PET-OMAD-S (machine-learned potential) predicts that barium carbide (space group No. 12) has a cell volume of 271.7 Å³ and a number of formula units Z of 4.
r2SCAN predicts that K3MoO5H (space group No. 9) has a cell volume (Z = 4) of 667.6 Å³ and a volume per atom of 16.69 Å³.
PBEsol predicts that GdFeO3-type barium zirconium sulfide has a cell volume V of 488.9 Å³ and a number of formula units Z of 4.
PET-MAD-S 1.6 (machine-learned potential) gives ordered Zr0.5Ti0.5O2 (space group No. 115) a conventional cell volume (6 atoms) of 63.69 Å³.
r2SCAN predicts that ZnBa2S3 (space group No. 62) has a conventional cell volume (Z = 4) of 644.6 Å³.
PBEsol predicts that K2SiF2Br2Cl2 (space group No. 69) has a cell volume V of 873.2 Å³ and a number of formula units Z of 4.
r2SCAN-L predicts that Zr3CdC (space group Pm-3m) has a volume of the unit cell of 95.41 Å³ and a number of atoms in the cell of 5.
r2SCAN gives Ru3Sr2O8 (space group No. 12) a unit cell volume (26 atoms) of 359.6 Å³.
r2SCAN predicts that SrCaIr2 (space group Pmc21) has a volume of the conventional unit cell of 210.7 Å³, a number of formula units Z of 2 and a volume per atom of 26.33 Å³.
r2SCAN gives orthorhombic lanthanum gallate (space group No. 62) a unit cell volume (Z = 4) of 237.2 Å³.
r2SCAN gives ReTa4Sb4 (space group No. 87) a volume of the unit cell (Z = 2) of 388.1 Å³.
r2SCAN+rVV10 gives rock-salt barium sulfide a cell volume V of 261.2 Å³ and a number of formula units Z of 4.
PBEsol gives W5Ge3 (space group No. 193) a unit cell volume (16 atoms) of 242.2 Å³.
r2SCAN predicts that Tl3GeF7 (space group No. 127) has a unit-cell volume of 377.3 Å³ and a number of formula units Z of 2.
r2SCAN gives Li2SiSe3 (space group Cmc21) a cell volume of 553.4 Å³, a number of atoms in the cell of 24 and a volume per atom of 23.06 Å³.
MACE-MPA-0 (machine-learned potential) predicts that SnAg3 (space group No. 194) has a conventional cell volume of 156.2 Å³ and a number of atoms in the cell of 8.